{"formula": "lanthanum plutonium hydride LaPuH5", "sg": "No. 9", "xc": "DFT-r2SCAN", "electron density-of-states effective mass [m_e]": 2.6, "N_C (300 K) [per cm³]": 1e+20, "spacing of the two lowest conduction bands in the spin channel of the CBM [eV]": 0.01, "hole effective mass [m_e]": 4.5, "hole DOS effective mass [m_e]": 8.2, "valence-band effective DOS at 300 K [per cm³]": 5.9e+20}
{"formula": "bismuth manganese iron oxide Bi4MnFe3O12", "sg": "No. 1", "xc": "r²SCAN+U", "electron density-of-states effective mass [m_e]": 5.1, "N_C (300 K) [per cm³]": 2.9e+20, "spacing of the two lowest conduction bands in the spin channel of the CBM [eV]": 0.70, "energy offset to the CBM of the other spin channel [eV]": 0.75, "hole effective mass [m_e]": 5.8, "hole DOS effective mass [m_e]": 5.3}
{"formula": "sodium hexafluoroplumbate", "sg": "No. 162", "xc": "DFT-r2SCAN", "electron density-of-states effective mass [m_e]": 0.88, "N_C (300 K) [per cm³]": 2.1e+19, "hole effective mass [m_e]": 17, "hole DOS effective mass [m_e]": 26, "valence-band effective DOS at 300 K [per cm³]": 3.3e+21, "splitting of the top two valence bands [eV]": 0.00}
{"formula": "Sn2IF3", "sg": "No. 20", "xc": "DFT-r2SCAN", "electron density-of-states effective mass [m_e]": 0.58, "N_C (300 K) [per cm³]": 1.1e+19, "energy separation between the two lowest conduction bands [eV]": 0.13, "hole effective mass [m_e]": 0.82, "hole DOS effective mass [m_e]": 0.87, "valence-band effective DOS at 300 K [per cm³]": 2e+19}